DFT results

Within r2SCAN+U and HSE06, VO2 [No. 1] (remark: signs depend on the cell's orientation) is found to have a piezoelectric charge constant (d11) of -3.4 pC/N, a piezoelectric charge constant (d12) of -5.0 pC/N, a piezoelectric charge constant (d13) of 1.9 pC/N, a piezoelectric charge constant (d14) of 8.6 pC/N, a piezoelectric charge constant (d15) of 1.4 pC/N and a piezoelectric charge constant (d16) of 0.6 pC/N.
BaSrNF [No. 160] was studied in DFT (r2SCAN) (remark: signs depend on the cell's orientation), where its piezoelectric charge constant (d15) equals -1.0 pC/N, its piezoelectric charge constant (d22) equals 4.0 pC/N, its piezoelectric charge constant (d31) equals -0.9 pC/N and its piezoelectric charge constant (d33) equals -6.7 pC/N.
Within DFT (r2SCAN), Nb2Ir2GaSb [No. 122] (remark: signs depend on the cell's orientation) is found to have a piezoelectric charge constant (d14) of 5.9 pC/N and a piezoelectric charge constant (d36) of 6.1 pC/N.
wittichenite-type Cu3SbS3 was studied in DFT (r2SCAN) (remark: signs depend on the cell's orientation), where its piezoelectric charge constant (d14) equals 8.3 pC/N, its piezoelectric charge constant (d25) equals 6.1 pC/N and its piezoelectric charge constant (d36) equals 11.3 pC/N.
HoAl3(BO3)4 [No. 155] was studied in DFT (r2SCAN) (remark: signs depend on the cell's orientation), where its piezoelectric charge constant (d11) equals 5.5 pC/N and its piezoelectric charge constant (d14) equals -8.2 pC/N.
SrLaCrO4 [No. 107] was studied in r2SCAN+U and HSE06 (remark: signs depend on the cell's orientation), where its piezoelectric charge constant (d15) equals 4.7 pC/N, its piezoelectric charge constant (d31) equals 1.1 pC/N and its piezoelectric charge constant (d33) equals -2.5 pC/N.
Within DFT (r2SCAN), TaNbO5 [No. 9] (remark: signs depend on the cell's orientation) is found to have a piezoelectric charge constant (d11) of -7.6 pC/N, a piezoelectric charge constant (d12) of 0.2 pC/N, a piezoelectric charge constant (d13) of -2.6 pC/N, a piezoelectric charge constant (d15) of 29.1 pC/N, a piezoelectric charge constant (d24) of 67.9 pC/N and a piezoelectric charge constant (d26) of -33.5 pC/N.
Cs3B6H12Se4Br [No. 186] was studied in DFT (r2SCAN) (remark: signs depend on the cell's orientation), where its piezoelectric charge constant (d15) equals -0.5 pC/N, its piezoelectric charge constant (d31) equals -1.4 pC/N and its piezoelectric charge constant (d33) equals 4.5 pC/N.
MnIn2GaO6 [No. 1] was studied in r2SCAN+U and HSE06 (remark: signs depend on the cell's orientation), where its piezoelectric charge constant (d11) equals -1.7 pC/N, its piezoelectric charge constant (d12) equals 1.8 pC/N, its piezoelectric charge constant (d13) equals -1.4 pC/N, its piezoelectric charge constant (d14) equals 0.4 pC/N, its piezoelectric charge constant (d15) equals -4.2 pC/N and its piezoelectric charge constant (d16) equals -1.5 pC/N.
CdZnTe2 [No. 122] was studied in r2SCAN+rVV10 and r2SCAN (remark: signs depend on the cell's orientation), where its piezoelectric charge constant (d14) equals 1.6 pC/N and its piezoelectric charge constant (d36) equals 1.0 pC/N.
Within DFT (r2SCAN), BaBPO5 [No. 152] (remark: signs depend on the cell's orientation) is found to have a piezoelectric charge constant (d11) of 1.4 pC/N and a piezoelectric charge constant (d14) of -4.8 pC/N.
Sr2ScAlSe5 [Cmc21] was studied in r2SCAN+rVV10 and r2SCAN (remark: signs depend on the cell's orientation), where its piezoelectric charge constant (d15) equals 3.3 pC/N, its piezoelectric charge constant (d24) equals 0.3 pC/N, its piezoelectric charge constant (d31) equals -0.2 pC/N, its piezoelectric charge constant (d32) equals 6.1 pC/N and its piezoelectric charge constant (d33) equals -2.8 pC/N.
Al4CON2 [No. 121] was studied in DFT (r2SCAN) (remark: signs depend on the cell's orientation), where its piezoelectric charge constant (d14) equals -2.2 pC/N and its piezoelectric charge constant (d36) equals -1.9 pC/N.
CaBiO3 [No. 146] was studied in DFT (r2SCAN) (remark: signs depend on the cell's orientation), where its piezoelectric charge constant (d11) equals -2.0 pC/N, its piezoelectric charge constant (d14) equals -4.7 pC/N, its piezoelectric charge constant (d15) equals 13.9 pC/N, its piezoelectric charge constant (d22) equals 1.3 pC/N, its piezoelectric charge constant (d31) equals -5.1 pC/N and its piezoelectric charge constant (d33) equals 19.8 pC/N.
Within DFT (r2SCAN), YBiV2O8 [No. 119] (remark: signs depend on the cell's orientation) is found to have a piezoelectric charge constant (d15) of -3.3 pC/N and a piezoelectric charge constant (d31) of 2.8 pC/N.
Within DFT (r2SCAN), SrLaAlO4 [I4mm] (remark: signs depend on the cell's orientation) is found to have a piezoelectric charge constant (d15) of 3.8 pC/N, a piezoelectric charge constant (d31) of 3.3 pC/N and a piezoelectric charge constant (d33) of -8.8 pC/N.